We ran r²SCAN+D3(BJ) on C18H10F2N2O4 (space group P-1, triclinic) (remark: doubtful: two programs disagree under rVV10) and found that its min. F–1NN distance is 1.341 Å and its longest F bond length in the first coordination shell is 1.341 Å.